Computed values

[r2SCAN meta-GGA] monoclinic UNb3 (P2/m, monoclinic) (remark: the magnetic order is undecided): magnetic moment = 0.21 μB/formula unit
[DFT (PBEsol)] Fe2GaTe (P63/mmc) (remark: the magnetic order is undecided): magnetic moment = 0.00 μB/formula unit
[r²SCAN+rVV10] monoclinic NaTlGa2Te3 (C2/m, monoclinic): magnetic moment = 0.00 μB/formula unit
[r2SCAN meta-GGA] orthorhombic Na2CaVF7 (Imma, orthorhombic) (remark: another spin order may be lower): magnetic moment = 2.00 μB/formula unit
[DFT (PBE)] cubic Ba3Hg3Bi4 (I-43d, cubic): magnetic moment = 0.00 μB/formula unit
[r²SCAN+rVV10] orthorhombic Ti3GeO8 (C222, orthorhombic): magnetic moment = 0.00 μB/formula unit
[r2SCAN meta-GGA] monoclinic Be2AlSi2N5 (P21, monoclinic): magnetic moment = 0.00 μB/formula unit
[r2SCAN meta-GGA] antiperovskite Sr3BiN: magnetic moment = 0.00 μB/formula unit